With DFT (r2SCAN), we obtain for Bi7Ga16ReS32 (#79) a ΔHf of -0.67 eV atom⁻¹.
Calculations on POF (P21) with HSE06+D3(BJ) yield a lowest Γ-point phonon frequency excluding acoustic modes (imaginary reported as negative) of 58.72 cm⁻¹.
Calculations on BaTe2 (#140) with r²SCAN+rVV10 yield a ⟨V_Bader⟩(Ba) of 28.5 Å^3 and a ⟨V_Bader⟩(Te) of 43.6 Å^3.
Calculations on As2CoHf2Rh (#6) with DFT (r2SCAN) yield a mean Bader effective charge QB of Hf of 1.69 e, a mean Bader effective charge QB of Co of -0.72 e, a mean Bader effective charge QB of Rh of -1.07 e and a mean Bader effective charge QB of As of -0.80 e.